Calculations on Li2AgIn (F-43m) with r2SCAN (remark: metallic, and in good metals electrons carry most of the heat) yield an electron thermal conductivity k_e at 300 K (WF law) of 92 W/(m·K), a K/G of 2.33, a speed of longitudinal sound waves of 3.69 km s⁻¹, a transverse wave speed c_T of 1.93 km s⁻¹, a mean sound velocity v_m of 2.16 km s⁻¹, a characteristic Debye temperature Θ of 247 K and a theoretical minimum κ_L of 0.62 W/(m·K). With r2SCAN, we obtain for tetragonal Au2AgIn (I-4m2) (remark: metallic, and in good metals electrons carry most of the heat) an electron thermal conductivity k_e at 300 K (WF law) of 78 W/(m·K), a K/G of 5.52, a speed of longitudinal sound waves of 3.19 km s⁻¹, a transverse wave speed c_T of 1.22 km s⁻¹, a mean sound velocity v_m of 1.38 km s⁻¹, a characteristic Debye temperature Θ of 156 K and a theoretical minimum κ_L of 0.45 W/(m·K). Calculations on tetragonal ScMg2Cu (I4/mmm) with r2SCAN (remark: metallic, and in good metals electrons carry most of the heat) yield an electron thermal conductivity k_e at 300 K (WF law) of 36 W/(m·K), a K/G of 1.82, a speed of longitudinal sound waves of 5.47 km s⁻¹, a transverse wave speed c_T of 3.08 km s⁻¹, a mean sound velocity v_m of 3.43 km s⁻¹, a characteristic Debye temperature Θ of 379 K and a theoretical minimum κ_L of 0.89 W/(m·K). Calculations on orthorhombic Li4Pr3Ge4 (Immm) with r2SCAN (remark: metallic, and in good metals electrons carry most of the heat) yield an electron thermal conductivity k_e at 300 K (WF law) of 17 W/(m·K), a K/G of 1.29, a speed of longitudinal sound waves of 4.75 km s⁻¹, a transverse wave speed c_T of 2.94 km s⁻¹, a mean sound velocity v_m of 3.24 km s⁻¹, a characteristic Debye temperature Θ of 351 K and a theoretical minimum κ_L of 0.78 W/(m·K). Calculations on Ge3Te4 (R-3m) with Boltzmann equation in the hybrid HSE06+D3 (remark: without scattering by electrons; metallic, and in good metals electrons carry most of the heat; the lattice part leaves out scattering by electrons, so may be too high) yield a Wiedemann–Franz estimate of the electron thermal conductivity in r2SCAN at 300 K of 10.00 W/(m·K), a ratio of largest to smallest principal lattice thermal conductivity at 300 K from the phonon Boltzmann equation at the HSE06 level of 2.42, a phonon thermal conductivity κ_ph in the direction where it is lowest, from the Boltzmann equation with HSE06 at 300 K of 1.37 W/(m·K) and a κ_l,avg (HSE06, T = 300 K) of 2.7 W/(m·K). Calculations on MnP-type NiSi (Pnma) (at 300 K) with r2SCAN (remark: metallic, and in good metals electrons carry most of the heat; the lattice part leaves out scattering by electrons, so may be too high) yield an electron thermal conductivity k_e at 300 K (WF law) of 79 W/(m·K), a phononic part of the thermal conductivity of 12 W/(m·K), a lattice thermal conductivity κ_pure of isotopically pure material of 12 W/(m·K), a phonon thermal conductivity for a grain size of 100 nm of 7.7 W/(m·K), a lattice thermal diffusivity (D_lat) of 3.8 mm²/s, a constant-volume heat capacity of 3.02 MJ/(m³ K) and a specific-heat-weighted anharmonic phonon linewidth in percent of frequency of 0.99. With r2SCAN, we obtain for hexagonal SrPt2Cu3 (P6/mmm) (remark: metallic, and in good metals electrons carry most of the heat) a κ_e at 300 K (Wiedemann–Franz, PBEsol) of 62 W/(m·K), a K/G of 2.43, a speed of longitudinal sound waves of 4.18 km s⁻¹, a transverse wave speed c_T of 2.15 km s⁻¹, a mean sound velocity v_m of 2.41 km s⁻¹, a characteristic Debye temperature Θ of 280 K and a theoretical minimum κ_L of 0.72 W/(m·K). Calculations on tetragonal RuIrCu (P4/nmm) with r2SCAN (remark: metallic, and in good metals electrons carry most of the heat) yield an electron thermal conductivity k_e at 300 K (WF law) of 46 W/(m·K), a K/G of 1.84, a speed of longitudinal sound waves of 5.50 km s⁻¹, a transverse wave speed c_T of 3.09 km s⁻¹, a mean sound velocity v_m of 3.44 km s⁻¹, a characteristic Debye temperature Θ of 433 K and a theoretical minimum κ_L of 1.2 W/(m·K). Calculations on rhombohedral Hf2V3Co (R-3m) with r2SCAN (remark: metallic, and in good metals electrons carry most of the heat) yield an electron thermal conductivity k_e at 300 K (WF law) of 21 W/(m·K), a K/G of 2.55, a speed of longitudinal sound waves of 5.11 km s⁻¹, a transverse wave speed c_T of 2.59 km s⁻¹, a mean sound velocity v_m of 2.91 km s⁻¹, a characteristic Debye temperature Θ of 348 K and a theoretical minimum κ_L of 0.92 W/(m·K). Experimentally, NbTe2 (C2/m) has a thermal conductivity of 0.019 W/(cm K) (ceramic, 300 K, sintered bar). Calculations on monoclinic NbTe2 (C2/m) (at 300 K) with r2SCAN+rVV10 (remark: metallic, and in good metals electrons carry most of the heat; the lattice part leaves out scattering by electrons, so may be too high) yield an electronic contribution to the thermal conductivity (WF law, PBEsol with SOC, 300 K) of 7.5 W/(m·K), an a-axis lattice thermal conductivity of 2.7 W/(m·K), a b-direction phonon thermal conductivity k_ph of 6.8 W/(m·K) and a LTC along the c-axis of 3.9 W/(m·K). Calculations on ScPd2Au (P4/mmm) with r2SCAN (remark: metallic, and in good metals electrons carry most of the heat) yield an electron thermal conductivity k_e at 300 K (WF law) of 50 W/(m·K), a K/G of 2.46, a speed of longitudinal sound waves of 4.59 km s⁻¹, a transverse wave speed c_T of 2.36 km s⁻¹, a mean sound velocity v_m of 2.64 km s⁻¹, a characteristic Debye temperature Θ of 311 K and a theoretical minimum κ_L of 0.81 W/(m·K). With r2SCAN, we obtain for HfCoGa5 (P4/mmm) (remark: metallic, and in good metals electrons carry most of the heat) an electron thermal conductivity k_e at 300 K (WF law) of 45 W/(m·K), a K/G of 2.00, a speed of longitudinal sound waves of 4.79 km s⁻¹, a transverse wave speed c_T of 2.62 km s⁻¹, a mean sound velocity v_m of 2.92 km s⁻¹, a characteristic Debye temperature Θ of 348 K and a theoretical minimum κ_L of 0.89 W/(m·K). Calculations on tetragonal Ta2Mo (P4/mmm) with r2SCAN (remark: metallic, and in good metals electrons carry most of the heat) yield an electron thermal conductivity k_e at 300 K (WF law) of 60 W/(m·K), a K/G of 3.48, a speed of longitudinal sound waves of 4.57 km s⁻¹, a transverse wave speed c_T of 2.09 km s⁻¹, a mean sound velocity v_m of 2.35 km s⁻¹, a characteristic Debye temperature Θ of 271 K and a theoretical minimum κ_L of 0.73 W/(m·K). Calculations on tetragonal LaNiRuGe2 (I-4m2) with r2SCAN (remark: metallic, and in good metals electrons carry most of the heat) yield an electron thermal conductivity k_e at 300 K (WF law) of 33 W/(m·K), a K/G of 1.80, a speed of longitudinal sound waves of 5.02 km s⁻¹, a transverse wave speed c_T of 2.83 km s⁻¹, a mean sound velocity v_m of 3.15 km s⁻¹, a characteristic Debye temperature Θ of 358 K and a theoretical minimum κ_L of 0.86 W/(m·K). With r2SCAN, we obtain for tetragonal La2Au3GaAl4 (P-4m2) (remark: metallic, and in good metals electrons carry most of the heat) an electron thermal conductivity k_e at 300 K (WF law) of 38 W/(m·K), a K/G of 2.19, a speed of longitudinal sound waves of 4.34 km s⁻¹, a transverse wave speed c_T of 2.31 km s⁻¹, a mean sound velocity v_m of 2.59 km s⁻¹, a characteristic Debye temperature Θ of 281 K and a theoretical minimum κ_L of 0.66 W/(m·K). Calculations on cubic Sr3Ir4Ga4 (I-43m) with r2SCAN (remark: metallic, and in good metals electrons carry most of the heat) yield an electron thermal conductivity k_e at 300 K (WF law) of 9.4 W/(m·K), a K/G of 2.40, a speed of longitudinal sound waves of 4.26 km s⁻¹, a transverse wave speed c_T of 2.21 km s⁻¹, a mean sound velocity v_m of 2.47 km s⁻¹, a characteristic Debye temperature Θ of 266 K and a theoretical minimum κ_L of 0.63 W/(m·K).